DFT results

PBEsol run on MoPt2-type Ni2V finished: volume of the conventional unit cell = 65.95 Å³, number of atoms in the cell = 6
PBE run on Zr4TiRu6As6 (space group Im-3m) finished: cell volume V = 553.5 Å³, number of atoms in the cell = 34
r2SCAN run on strontium tin sulfide SrSnS2 (space group R-3m) finished: unit cell volume (hexagonal axes) = 318.1 Å³, number of formula units Z = 3
r2SCAN run on zirconium aluminum boride Zr4Al7B (space group P-6m2) finished: unit cell volume = 206.3 Å³, number of formula units Z = 1, volume per atom = 17.19 Å³
PBEsol+D3(BJ) run on orthorhombic barium iodide finished: cell volume = 462.3 Å³, number of formula units Z = 4
PBEsol run on CuMgPI (space group Pmm2) finished: cell volume V = 100.3 Å³, number of atoms in the cell = 4
r2SCAN run on calcium plutonium zirconium nitride Ca4Pu3ZrN8 (space group R-3m) finished: cell volume (hexagonal axes, Z = 3) = 701.3 Å³
r2SCAN run on tungsten aluminum nitride W2Al5N7 (space group P-6m2) finished: conventional cell volume = 129.6 Å³, number of atoms in the cell = 14